Computed values

Crystal	Space group	Method	Result
Be4RhTi	#65	r2SCAN meta-GGA	unit cell volume 126.7 Å³; number of atoms in the cell 12; volume per atom 10.56 Å³
hexagonal La2O2S	P-3m1	HSE06 hybrid DFT	unit-cell volume (5 atoms) 98.15 Å³